Within r²SCAN, MgSe (space group P4₂/mnm) is found to have a volume of the unit cell of 218.3 Å³ and a number of atoms in the cell of 8.

Within LDA, AuCsF₄ (space group P4/mmm) is found to have a volume of the conventional unit cell of 110.2 Å³ and a number of formula units Z of 1.